SrGa6 [P4/mmm, No. 123] was studied in r²SCAN, where its plasma frequency equals 5.20 eV, its rms Fermi velocity equals 8.70 ×10⁵ m/s, its resistivity times mean free path equals 16.6 ×10⁻¹⁶ Ω m², its lowest plasma frequency equals 2.99 eV, its highest plasma frequency equals 6.00 eV and its resistivity times mean free path along best axis equals 12.9 ×10⁻¹⁶ Ω m².
LaScAu4 [P4/mmm, No. 123] was studied in r²SCAN, where its plasma frequency equals 4.23 eV, its rms Fermi velocity equals 5.64 ×10⁵ m/s, its resistivity times mean free path equals 16.4 ×10⁻¹⁶ Ω m², its lowest plasma frequency equals 4.22 eV, its highest plasma frequency equals 4.24 eV and its resistivity times mean free path along best axis equals 16.2 ×10⁻¹⁶ Ω m².
Within r²SCAN, BaCaMg2Ge2 [P-3m1] is found to have a plasma frequency of 1.45 eV, a rms Fermi velocity of 4.80 ×10⁵ m/s, a resistivity times mean free path of 117 ×10⁻¹⁶ Ω m², a lowest plasma frequency of 1.37 eV, a highest plasma frequency of 1.60 eV and a resistivity times mean free path along best axis of 105 ×10⁻¹⁶ Ω m².
Zr4Mo2C3P3 [C2/c] was studied in r²SCAN, where its plasma frequency equals 2.53 eV, its rms Fermi velocity equals 3.55 ×10⁵ m/s, its resistivity times mean free path equals 28.6 ×10⁻¹⁶ Ω m², its lowest plasma frequency equals 2.38 eV, its highest plasma frequency equals 2.69 eV and its resistivity times mean free path along best axis equals 25.0 ×10⁻¹⁶ Ω m².
NbPdS2 [P6_3/mmc, No. 194] was studied in r²SCAN, where its plasma frequency equals 2.98 eV, its rms Fermi velocity equals 3.62 ×10⁵ m/s, its resistivity times mean free path equals 21.0 ×10⁻¹⁶ Ω m², its lowest plasma frequency equals 2.22 eV, its highest plasma frequency equals 3.30 eV and its resistivity times mean free path along best axis equals 17.1 ×10⁻¹⁶ Ω m².
Within r2SCAN+rVV10, AgTe2Se3 [Immm, No. 71] is found to have a plasma frequency of 5.25 eV, a rms Fermi velocity of 7.95 ×10⁵ m/s, a resistivity times mean free path of 15.5 ×10⁻¹⁶ Ω m², a lowest plasma frequency of 4.38 eV, a highest plasma frequency of 6.23 eV and a resistivity times mean free path along best axis of 12.5 ×10⁻¹⁶ Ω m².
Sc5MgRu4 [P4/mmm] was studied in r²SCAN, where its plasma frequency equals 5.08 eV, its rms Fermi velocity equals 5.58 ×10⁵ m/s, its resistivity times mean free path equals 11.4 ×10⁻¹⁶ Ω m², its lowest plasma frequency equals 5.01 eV, its highest plasma frequency equals 5.21 eV and its resistivity times mean free path along best axis equals 11.2 ×10⁻¹⁶ Ω m².
TaNb2 [I4/mmm, No. 139] was studied in r²SCAN, where its plasma frequency equals 8.09 eV, its rms Fermi velocity equals 5.91 ×10⁵ m/s, its resistivity times mean free path equals 4.70 ×10⁻¹⁶ Ω m², its lowest plasma frequency equals 7.45 eV, its highest plasma frequency equals 8.39 eV and its resistivity times mean free path along best axis equals 4.34 ×10⁻¹⁶ Ω m².
Y2Zr3Si4 [P21/c] was studied in r²SCAN, where its plasma frequency equals 2.14 eV, its rms Fermi velocity equals 2.41 ×10⁵ m/s, its resistivity times mean free path equals 27.6 ×10⁻¹⁶ Ω m², its lowest plasma frequency equals 2.03 eV, its highest plasma frequency equals 2.27 eV and its resistivity times mean free path along best axis equals 24.9 ×10⁻¹⁶ Ω m².
Within r²SCAN, Sr2YPdO6 [Fm-3m] is found to have a plasma frequency of 1.82 eV, a rms Fermi velocity of 2.10 ×10⁵ m/s, a resistivity times mean free path of 32.5 ×10⁻¹⁶ Ω m² and a spin polarisation of current of -100 %.
CsPuVS4 [P2_1/m, No. 11] was studied in r2SCAN+rVV10, where its plasma frequency equals 0.72 eV, its rms Fermi velocity equals 1.37 ×10⁵ m/s, its resistivity times mean free path equals 135 ×10⁻¹⁶ Ω m², its lowest plasma frequency equals 0.07 eV, its highest plasma frequency equals 0.96 eV and its resistivity times mean free path along best axis equals 78.6 ×10⁻¹⁶ Ω m².
Within r²SCAN, Ba2Pd3PtGa4 [P-4m2, No. 115] is found to have a plasma frequency of 4.36 eV, a rms Fermi velocity of 5.51 ×10⁵ m/s, a resistivity times mean free path of 15.1 ×10⁻¹⁶ Ω m², a lowest plasma frequency of 2.93 eV, a highest plasma frequency of 4.93 eV and a resistivity times mean free path along best axis of 11.5 ×10⁻¹⁶ Ω m².
MnNiGe [P-62m, No. 189] was studied in r²SCAN, where its plasma frequency equals 3.48 eV, its rms Fermi velocity equals 3.54 ×10⁵ m/s, its resistivity times mean free path equals 16.3 ×10⁻¹⁶ Ω m², its lowest plasma frequency equals 3.40 eV, its highest plasma frequency equals 3.65 eV and its resistivity times mean free path along best axis equals 14.5 ×10⁻¹⁶ Ω m².
Ba2PtSn [P2_1/m, No. 11] was studied in r²SCAN, where its plasma frequency equals 0.70 eV, its rms Fermi velocity equals 2.62 ×10⁵ m/s, its resistivity times mean free path equals 333 ×10⁻¹⁶ Ω m², its lowest plasma frequency equals 0.35 eV, its highest plasma frequency equals 1.06 eV and its resistivity times mean free path along best axis equals 167 ×10⁻¹⁶ Ω m².
TaSeS [P-3m1, No. 164] was studied in r2SCAN+rVV10, where its plasma frequency equals 2.02 eV, its rms Fermi velocity equals 2.67 ×10⁵ m/s, its resistivity times mean free path equals 35.9 ×10⁻¹⁶ Ω m², its lowest plasma frequency equals 0.82 eV, its highest plasma frequency equals 2.41 eV and its resistivity times mean free path along best axis equals 25.4 ×10⁻¹⁶ Ω m².
Pt2Ga3 [P-3m1] was studied in r²SCAN, where its plasma frequency equals 5.43 eV, its rms Fermi velocity equals 8.62 ×10⁵ m/s, its resistivity times mean free path equals 15.7 ×10⁻¹⁶ Ω m², its lowest plasma frequency equals 4.08 eV, its highest plasma frequency equals 5.99 eV and its resistivity times mean free path along best axis equals 13.1 ×10⁻¹⁶ Ω m².
MgMn2Pd5 [I4/mmm, No. 139] was studied in r²SCAN, where its plasma frequency equals 3.53 eV, its rms Fermi velocity equals 5.26 ×10⁵ m/s, its resistivity times mean free path equals 24.1 ×10⁻¹⁶ Ω m², its lowest plasma frequency equals 3.50 eV, its highest plasma frequency equals 3.60 eV and its resistivity times mean free path along best axis equals 23.9 ×10⁻¹⁶ Ω m².
Y6Se2S3 [R-3m, No. 166] was studied in r²SCAN, where its plasma frequency equals 3.50 eV, its rms Fermi velocity equals 4.68 ×10⁵ m/s, its resistivity times mean free path equals 20.5 ×10⁻¹⁶ Ω m², its lowest plasma frequency equals 2.81 eV, its highest plasma frequency equals 3.80 eV and its resistivity times mean free path along best axis equals 18.1 ×10⁻¹⁶ Ω m².
PaPt5 [F-43m, No. 216] was studied in r²SCAN, where its plasma frequency equals 3.34 eV, its rms Fermi velocity equals 4.46 ×10⁵ m/s and its resistivity times mean free path equals 21.0 ×10⁻¹⁶ Ω m².
Within r²SCAN, Ti4CBi2N [P-3m1, No. 164] is found to have a plasma frequency of 4.86 eV, a rms Fermi velocity of 4.65 ×10⁵ m/s, a resistivity times mean free path of 10.9 ×10⁻¹⁶ Ω m², a lowest plasma frequency of 3.20 eV, a highest plasma frequency of 5.50 eV and a resistivity times mean free path along best axis of 8.47 ×10⁻¹⁶ Ω m².
cubic perovskite SrNbO3 was studied in r²SCAN, where its plasma frequency equals 4.83 eV, its rms Fermi velocity equals 7.00 ×10⁵ m/s and its resistivity times mean free path equals 14.7 ×10⁻¹⁶ Ω m².
Within r²SCAN, Pd4Pt4In [I4/mmm] is found to have a plasma frequency of 5.51 eV, a rms Fermi velocity of 4.01 ×10⁵ m/s, a resistivity times mean free path of 7.79 ×10⁻¹⁶ Ω m², a lowest plasma frequency of 5.24 eV, a highest plasma frequency of 6.03 eV and a resistivity times mean free path along best axis of 6.69 ×10⁻¹⁶ Ω m².
Within r2SCAN+rVV10, Ba3SnO [Imma, No. 74] is found to have a plasma frequency of 0.47 eV, a rms Fermi velocity of 3.99 ×10⁵ m/s, a resistivity times mean free path of 955 ×10⁻¹⁶ Ω m², a lowest plasma frequency of 0.46 eV, a highest plasma frequency of 0.48 eV and a resistivity times mean free path along best axis of 923 ×10⁻¹⁶ Ω m².
Hf2In2C [R-3m, No. 166] was studied in r²SCAN, where its plasma frequency equals 4.90 eV, its rms Fermi velocity equals 7.37 ×10⁵ m/s, its resistivity times mean free path equals 15.4 ×10⁻¹⁶ Ω m², its lowest plasma frequency equals 2.37 eV, its highest plasma frequency equals 5.76 eV and its resistivity times mean free path along best axis equals 11.2 ×10⁻¹⁶ Ω m².
Within r²SCAN, Fe3Pd [P4/mmm] is found to have a plasma frequency of 5.88 eV, a rms Fermi velocity of 4.76 ×10⁵ m/s, a resistivity times mean free path of 9.48 ×10⁻¹⁶ Ω m², a lowest plasma frequency of 5.78 eV, a highest plasma frequency of 6.08 eV and a resistivity times mean free path along best axis of 8.97 ×10⁻¹⁶ Ω m².
Y2Ni5Zn12 [R-3m, No. 166] was studied in r²SCAN, where its plasma frequency equals 3.33 eV, its rms Fermi velocity equals 3.46 ×10⁵ m/s, its resistivity times mean free path equals 16.4 ×10⁻¹⁶ Ω m², its lowest plasma frequency equals 3.05 eV, its highest plasma frequency equals 3.83 eV and its resistivity times mean free path along best axis equals 12.5 ×10⁻¹⁶ Ω m².
Within r²SCAN, Y3Cu4Si4 [Immm, No. 71] is found to have a plasma frequency of 3.71 eV, a rms Fermi velocity of 4.72 ×10⁵ m/s, a resistivity times mean free path of 18.0 ×10⁻¹⁶ Ω m², a lowest plasma frequency of 3.13 eV, a highest plasma frequency of 4.08 eV and a resistivity times mean free path along best axis of 15.6 ×10⁻¹⁶ Ω m².
Sc5ZrNi4 [P4/mmm, No. 123] was studied in r²SCAN, where its plasma frequency equals 4.50 eV, its rms Fermi velocity equals 4.34 ×10⁵ m/s, its resistivity times mean free path equals 11.3 ×10⁻¹⁶ Ω m², its lowest plasma frequency equals 3.11 eV, its highest plasma frequency equals 5.05 eV and its resistivity times mean free path along best axis equals 9.23 ×10⁻¹⁶ Ω m².
Within r²SCAN, La2YAl2 [Immm] is found to have a plasma frequency of 3.13 eV, a rms Fermi velocity of 4.27 ×10⁵ m/s, a resistivity times mean free path of 22.2 ×10⁻¹⁶ Ω m², a lowest plasma frequency of 2.74 eV, a highest plasma frequency of 3.32 eV and a resistivity times mean free path along best axis of 19.7 ×10⁻¹⁶ Ω m².
DyTiSi [P4/nmm, No. 129] was studied in r²SCAN, where its plasma frequency equals 2.45 eV, its rms Fermi velocity equals 3.43 ×10⁵ m/s, its resistivity times mean free path equals 29.4 ×10⁻¹⁶ Ω m², its lowest plasma frequency equals 0.47 eV, its highest plasma frequency equals 2.99 eV and its resistivity times mean free path along best axis equals 20.1 ×10⁻¹⁶ Ω m².
Within r2SCAN+rVV10, CaHfSe3 [P6_3/mmc, No. 194] is found to have a plasma frequency of 0.63 eV, a rms Fermi velocity of 2.92 ×10⁵ m/s, a resistivity times mean free path of 381 ×10⁻¹⁶ Ω m², a lowest plasma frequency of 0.61 eV, a highest plasma frequency of 0.64 eV and a resistivity times mean free path along best axis of 359 ×10⁻¹⁶ Ω m².
Fe4P3 [C2/m] was studied in r²SCAN, where its plasma frequency equals 1.83 eV, its rms Fermi velocity equals 2.10 ×10⁵ m/s, its resistivity times mean free path equals 34.3 ×10⁻¹⁶ Ω m², its lowest plasma frequency equals 1.01 eV, its highest plasma frequency equals 2.16 eV and its resistivity times mean free path along best axis equals 22.3 ×10⁻¹⁶ Ω m².